Computed values

In (I4/mmm), uniaxial [001] strain of +1% by r²SCAN -> DOS near EF (about ±0.2 eV) 0.393 states/eV per atom, Fermi-surface average of vF 16.58 10⁵ m/s
YAg₅As (P4/mmm) by LDA -> DOS near EF (about ±0.2 eV) 0.456 states/eV per atom
δ-NbNi₃, [010], [100] shear strain component = +1.5% by HSE06 -> DOS near EF (about ±0.2 eV) 0.401 states/eV per atom, ΔE vs. the undeformed cell 0.316 meV atom⁻¹, shearing stress (τ) 0.585 GPa
B2 RuAl by PBEsol -> DOS near EF (about ±0.2 eV) 0.779 states/eV per atom, Fermi-surface average of vF 5.674 10⁵ m/s
HfTi3P2 (I4mm) by WC -> DOS near EF (about ±0.2 eV) 0.559 states/eV per atom
Cu₃NS₄ (I-42m) by r2SCAN+D3(BJ) -> DOS near EF (about ±0.2 eV) 0.268 states/eV per atom
LaPd4Zn (Cmmm), -1.5% biaxial strain in the (100) plane by HSE06 -> DOS near EF (about ±0.2 eV) 0.271 states/eV per atom, ΔE vs. the undeformed cell 5.144 meV atom⁻¹, mean in-plane stress σ∥ (positive = tensile) -3.115 GPa
W₅Ag (Cmmm) by TPSS -> DOS near EF (about ±0.2 eV) 0.880 states/eV per atom
MgRuGe₂O₆ (C2/m), keeping the MgRuPb₂O₆ lattice by MVS -> DOS near EF (about ±0.2 eV) 0.323 states/eV per atom, spin polarization ratio near the Fermi energy 17.76 %, largest single-site spin moment (m_max) 1.055 Bohr magnetons
PdPtSb₂ (P-3m1), (10-10) face, 10.7 Å thick film by rev-vdW-DF2 (remark: doubtful) -> DOS near EF (about ±0.2 eV) 0.522 states/eV per atom
MnPdNi (C2/m), under an applied pressure of 2.5 GPa by r²SCAN -> DOS near EF (about ±0.2 eV) 0.503 states/eV per atom, spin polarization ratio near the Fermi energy -43.83 %, largest single-site spin moment (m_max) 3.893 Bohr magnetons
LaScAl₂ (Fm-3m), keeping the LaScZn₂ lattice by PBEsol+SOC -> DOS near EF (about ±0.2 eV) 0.435 states/eV per atom, Fermi-surface average of vF 4.256 10⁵ m/s
TiWGe (I4mm) by HSE06 -> DOS near EF (about ±0.2 eV) 0.294 states/eV per atom, Fermi-surface average of vF 3.940 10⁵ m/s, VRH shear modulus G 114.0 GPa, Young's modulus (Voigt–Reuss–Hill average) 288.4 GPa, elastic stiffness c11 332.9 GPa, elastic stiffness c12 138.8 GPa
TaRhCo₄ (F-43m) by PBEsol -> DOS near EF (about ±0.2 eV) 1.607 states/eV per atom, spin polarization ratio near the Fermi energy -62.45 %, VRH shear modulus G 101.8 GPa, Young's modulus (Voigt–Reuss–Hill average) 268.5 GPa, elastic stiffness c11 379.2 GPa, elastic stiffness c12 181.8 GPa
Cu₇Sn₃ (C2/m), uniaxial [001] strain of +1.5% by HSE06 -> DOS near EF (about ±0.2 eV) 0.237 states/eV per atom
NbPd₄ (I4/m), under biaxial strain of -1.5% in the (001) plane by LAK -> DOS near EF (about ±0.2 eV) 0.692 states/eV per atom
MnAsS4 (C2/m) by MS-PBEl -> DOS near EF (about ±0.2 eV) 0.154 states/eV per atom, spin polarization ratio near the Fermi energy -9.52 %, largest single-site spin moment (m_max) 2.682 Bohr magnetons
V₉W (P2₁/m), (0 1 0) face, 6.3 Å thick film by SOGGA -> DOS near EF (about ±0.2 eV) 1.533 states/eV per atom
LaIr3Ni2 (P6/mmm) by N12-SX -> DOS near EF (about ±0.2 eV) 0.492 states/eV per atom
Ti₃NbFe (C2/m), under an applied pressure of 4 GPa by OFR2 -> DOS near EF (about ±0.2 eV) 0.998 states/eV per atom
MgCu₅ (C2/m), (1 0 0) face, 15.5 Å thick film by WC -> DOS near EF (about ±0.2 eV) 0.291 states/eV per atom
Sr₂Cu₂SnSe₅ (C2/m) by WC -> DOS near EF (about ±0.2 eV) 0.275 states/eV per atom
Au2ZnAsS4 (I-42m) by HSE06 -> DOS near EF (about ±0.2 eV) 0.277 states/eV per atom
Hf₂MnRh, (110) slab, roughly 9 Å in thickness, outermost Mn sites occupied by Fe by PBEsol -> DOS near EF (about ±0.2 eV) 0.748 states/eV per atom, spin polarization ratio near the Fermi energy -16.90 %, largest single-site spin moment (m_max) 0.593 Bohr magnetons